{"compound": "GaAlB2P4", "space_group": "Pm, no. 6", "system": "biaxially strained by -2.4% in the (100) plane, cell otherwise fixed", "method": "PBE0", "theoretical band gap [eV]": 1.61}
{"compound": "Au2PdCuIn2 intermetallic", "space_group": "C2, no. 5", "method": "MACE-MPA-0 (machine-learned potential)", "lowest optical phonon at the zone centre (negative if imaginary) [cm⁻¹]": 32.21}
{"compound": "AgMo2AsS3", "space_group": "Pm, no. 6", "method": "r2SCAN+rVV10", "density [g/cm³]": 5.53, "energy above competing phases [meV/atom]": 92, "cohesive energy [eV/atom]": 4.53}
{"compound": "Rb2ZnCl4 (rubidium zinc chloride)", "space_group": "Pnma, no. 62", "method": "r2SCAN with spin–orbit coupling", "valence spin splitting [meV]": 0.00, "valence spin splitting coefficient α [eV Å]": 0.00, "conduction spin splitting [meV]": 0.00, "conduction spin splitting coefficient α [eV Å]": 0.00}
{"compound": "SmTl3 intermetallic", "space_group": "Pm-3m, no. 221", "system": "(1 1 0) facet, outermost layer SmTl, subsurface 2 Tl", "method": "r2SCAN", "work function [eV]": 3.32}
{"compound": "Ba3W2O9", "space_group": "R-3c", "system": "N on O's site, site 36f at -0.0 0.16 0.09, in the growth that favours it most", "method": "r2SCAN with HSE06 band edges", "remark": "further charges may be stable", "formation energy with Fermi level in mid gap [eV]": 1.69}
{"compound": "Be6PbGe5P12", "space_group": "P1, no. 1", "method": "r2SCAN", "density [g/cm³]": 3.83, "energy above competing phases [meV/atom]": 44, "cohesive energy [eV/atom]": 3.86}
{"compound": "BaHgSn", "space_group": "P63/mmc", "method": "r2SCAN", "remark": "metallic, and in good metals electrons carry most of the heat", "bulk over shear modulus": 1.47, "longitudinal sound speed [km/s]": 3.07, "transverse sound speed [km/s]": 1.83, "mean sound speed [km/s]": 2.03, "Debye temperature [K]": 186, "minimum lattice thermal conductivity [W/(m K)]": 0.36}